With r2SCAN+rVV10, we obtain for C21H19P (P1) an elastic constant (C11) of 17.0 GPa, an elastic constant (C12) of 6.9 GPa, an elastic constant (C13) of 7.1 GPa, an elastic constant (C22) of 19.1 GPa, an elastic constant (C23) of 5.4 GPa and an elastic constant (C33) of 34.8 GPa.